r2SCAN meta-GGA run on intermetallic CoNi4Cu5 in No. 12 finished: energy above hull (E_hull) = 72 meV/atom, cohesive energy = 4.21 eV/atom, electronic density of states at the Fermi level N(E_F) = 0.68 per eV per atom, γ_band = 16.0 mJ/(mol K²), ρ_calc = 9.23 g cm⁻³
r²SCAN+rVV10 run on RuTa3Se8 in Imm2 finished: energy above hull (E_hull) = 24 meV/atom, cohesive energy = 5.26 eV/atom, electronic density of states at the Fermi level N(E_F) = 0.30 per eV per atom, γ_band = 8.4 mJ/(mol K²), ρ_calc = 8.17 g cm⁻³, formation energy with SOC = -0.815 eV/atom